First-principles data

| formula | symmetry | system | method | remark | result | experiment |
|---|---|---|---|---|---|---|
| cadmium tetraphosphide | P21/c | on the r2SCAN structure | PBE0 | - | theoretical minimum direct band gap 1.84 eV | band gap = 1.0 eV (monoclinic) |
| LiGeBO4 | I-4 | Ge_B | r2SCAN with HSE06 band edges | - | (+/-) transition level above the valence band 4.72 eV; (+/-) transition level below the conduction band 2.06 eV | - |
| γ-manganese dioxide | C2/m | at 300 K | r2SCAN+U | - | lattice thermal conductivity along the a axis within a single 100 nm grain 19 W/mK; lattice thermal conductivity along the b axis within a single 100 nm grain 53 W/mK; intragranular κ_lat along the c axis (grain size 100 nm) 16 W/mK | - |
| AgFeGe2O6 | C2/c | - | r2SCAN+U | - | electric field gradient V_zz at Ag 7.21 ×10²¹ V/m²; EFG asymmetry parameter η at the Ag site 0.81; electric field gradient V_zz at Fe -2.15 ×10²¹ V/m²; EFG asymmetry parameter η at the Fe site 0.50; electric field gradient V_zz at Ge -6.68 ×10²¹ V/m²; EFG asymmetry parameter η at the Ge site 0.44 | - |
| BaSrCa2Si2O8 | P-3 | - | derived from diffusion Monte Carlo on cohesion (with LDA's fixed nodes) and from the RPA on formation and cohesion (on r2SCAN's orbitals) | - | cohesive-energy deficit in the random-phase approximation (RPA) 0.28 eV/atom | - |
| non-crystalline ZnO-SnO2 (42 mol% SnO2, balance ZnO) | - | - | r2SCAN+rVV10 | a learned potential made the glass | dens. 6.216 g/cc; modulus of elasticity 119 GPa; average number of nearest neighbors per cation 5.00; mean bond distance 2.035 angstrom; energy of formation -1.68 eV/atom | - |
| Pd5AgSb | P4/mmm | - | r2SCAN | metallic, and in good metals electrons carry most of the heat | K/G 3.57; longitudinal sound velocity 4.34 km/s; S-wave velocity V_S 1.96 km/s; Debye velocity 2.21 km/s; θ_Debye 256 K; κ_ph,min 0.69 W/mK | - |
| germanium diphosphide | Pbam | V_Ge, site 4h at 0.2 0.77 0.5, in the growth that favours it most | r2SCAN+rVV10 with HSE06 band edges | further charges may be stable | formation energy for E_F in the middle of the band gap 1.08 eV | - |
| Ba2AuP | I41/amd | - | strained cells' stresses (r2SCAN+rVV10) | - | longitudinal elastic modulus (AMSET input) 51 GPa | - |
| Sc2ZrN3 | Immm | - | r2SCAN with the coupling to phonons | - | Sommerfeld constant from r2SCAN with any spin-orbit coupling correction included 3.62 mJ/(mol K²) | - |
| MnPo | F-43m | - | HSE06+D3 | - | maximum on-site magnetic moment 4.50 μ_B; μ_0M 0.00 T; energy of the lowest non-ferromagnetic order relative to the ferromagnetic state -55 meV per magnetic atom | - |
| ZrTeS | C2/m | - | r2SCAN+rVV10 | - | K/G 1.54; longitudinal sound velocity 3.31 km/s; S-wave velocity V_S 1.95 km/s; Debye velocity 2.16 km/s; θ_Debye 214 K; κ_ph,min 0.44 W/mK | - |
| Ag2In | P42/mnm | - | r2SCAN | - | average volume per atom 19.0 Å³/atom | - |
| ordered W0.25Mo0.75Te0.5Se0.5S | P3m1 | at 300 K | r2SCAN+rVV10 | - | median mean free path of heat carriers 170 nm; v_median of heat-carrying phonons 2.8 km/s; median heat-carrier lifetime 39 ps | - |
| Ra2YMoO6 | Fm-3m | - | HSE06 | - | average volume per atom 15.0 Å³/atom | - |
| lanthanum borate | P-1 | - | r2SCAN | - | energy separation ΔE to the next valence band 0.02 eV | - |
| MgFeV(P2O7)2 | P1 | - | r2SCAN+U shifted to the HSE06 gap | - | refractive index at 589 nm in a direction 53° from the b axis 1.68; refractive index (589 nm, 44° from c) 1.73; refractive index at 589 nm in a direction 43° from the b axis 1.76 | - |
| Mg2Zn15Al2 | R-3m | - | r2SCAN | - | electric field gradient V_zz at Mg 0.86 ×10²¹ V/m²; EFG asymmetry parameter η at the Mg site 0.00; Mg quadrupolar coupling magnitude 4.13 MHz; highest ν_NQR(Mg) 1.24 MHz; electric field gradient V_zz at Al -1.83 ×10²¹ V/m²; EFG asymmetry parameter η at the Al site 0.00 | - |
| Nb12Sn3Te | Pmmm | - | r2SCAN | - | DOS at E_F 1.05 per eV per atom | - |
| SrPt2Zn9 | I41/amd | - | r2SCAN | - | theoretical band gap 0.00 eV | - |
| Ac(CN2)F | P21/m | - | r2SCAN | - | electron effective mass m* 0.95 m_e | - |
| Mg3Ta2N4 | R-3m | - | r2SCAN | the magnetic order is undecided | net magnetic moment μ 0.06 Bohr magnetons per atom | - |
| WO3(001) (P4/nmm) covered by Ga(001) (Cmce) | - | - | r2SCAN+rVV10 | this method failed a lab check: work of separation | separation work 0.86 J m-2 | - |
| Sc3Rh2Al | P4/mmm | - | r2SCAN | - | mean Bader atomic volume of scandium 10.8 Å^3; mean Bader atomic volume of rhodium 24.3 Å^3; mean Bader atomic volume of aluminum 23.9 Å^3 | - |
| FeCo6Pt | C2/m | - | r2SCAN | - | stiffness coefficient c44 129 GPa; stiffness coefficient c55 62.0 GPa; stiffness coefficient c66 126 GPa; stiffness coefficient c15 -42.5 GPa; stiffness coefficient c25 1.6 GPa; stiffness coefficient c35 31.4 GPa | - |
| TlGeRuO6 | P312 | - | r2SCAN + SOC | - | MAE/V 1.49 MJ/m³; magnetocrystalline anisotropy energy 0.97 meV per magnetic atom | - |
| Mo6GaGe | Pm-3 | - | r2SCAN | - | density of states within about 0.4 eV of the Fermi energy 0.451 states/eV per atom; polycrystalline shear modulus in the Voigt-Reuss-Hill approximation 129.2 GPa; isotropic Young's modulus in the Voigt–Reuss–Hill (VRH) scheme 330.4 GPa; maximum phonon frequency at Γ (simulation cell) 264.1 cm-1; ΔE_mix vs. Pm-3n Mo3Ge and Pm-3n Mo3Ga -9.395 meV/atom; isotropic Poisson ratio (VRH) 0.279 | - |
| Mn2FeNbO6 | R3 | at 600 K | r2SCAN+U | - | phonon thermal conductivity along the a axis 2.9 W/mK; lattice contribution to the b-axis thermal conductivity 2.9 W/mK; c-axis lattice thermal conductivity 2.6 W/mK | - |
| PbSnV2O8 | C2/m | - | r2SCAN | - | Sn 5p electron count per atom (filled states) 0.8; band center ε_5p − E_VBM of occupied Sn states -4.33 eV; V 3d electron count per atom (filled states) 2.9; band center ε_3d − E_VBM of occupied V states -3.12 eV; O 2p electron count per atom (filled states) 4.8; band center ε_2p − E_VBM of occupied O states -2.25 eV | - |
| In3Ga2As5 | R3m | - | HSE06 | - | theoretical band gap 0.36 eV | - |
| Pt2PbGa2 | P63/mmc | on the lattice of Pt2PbSi2 | HSE06 | - | theoretical band gap 0.00 eV | - |
| bilayer with ZrNI on top of ZrNCl | - | - | r2SCAN+rVV10 with HSE06 band edges | this method failed a lab check: barrier for holes | valence band offset of ZrNCl with respect to ZrNI -2.060 eV | - |